Be2GeSiP4 in I-4, Si on Be's site, site 2a at 0 0 0, in the growth that favours it most by r2SCAN with HSE06 band edges (remark: further charges may be stable) => E_form at the VBM (q = +2) -1.02 eV, E_form at the VBM (q = +1) 0.38 eV, E_form at the VBM (q = 0) 1.91 eV
Y2PI2 in P-3m1, trigonal by r2SCAN+rVV10 => PDOS(EF) of yttrium 4d orbitals per eV per atom of Y 0.59, PDOS(EF) of phosphorus 3p orbitals per eV per atom of P 0.052, PDOS(EF) of iodine 5p orbitals per eV per atom of I 0.052
C10H10BaO8S2 in C2/c, monoclinic by r2SCAN+rVV10 and r2SCAN => vibrational frequency with the highest IR intensity 3624 cm-1, intensity of the strongest infrared line 1920 km/mol, total IR intensity 11020 km/mol, ωLO,max 3638 cm-1
Mg7Se6Te in R3m, rhombohedral by r2SCAN => lowest ω_opt(Γ) (< 0 if imaginary) 25.43 cm-1
MgHfGeO5 in Cmc2_1, orthorhombic by MACE-MPA-0 (machine-learned potential) => formation energy from the elements -2.72 eV per atom
Cr4RhIr7 in P-1 by r2SCAN => resistivity–mean free path product along the worst axis 15.7 ×10⁻¹⁶ Ω m², transport spin polarisation -3 %
zircon-type PrCrO4 by r2SCAN+U => D_calc 4.84 g/cc
Tl3Dy2ErTe6 in C2/m by r2SCAN+rVV10 => DOS effective mass md* of the conduction band 3.0 m_0, CB effective density of states at 300 K 1.3e+20 per cm³, CB1–CB2 separation 0.09 eV, hole mass 0.22 m_0, effective hole mass for density of states calculations 0.22 m_0, effective density of states at the valence band edge at 300 K 2.5e+18 per cm³